First-principles data

Within TASK, MoSCl (space group F-43m) is found to have a theoretical excess of the least direct gap over the band gap in TASK of 0.00 eV.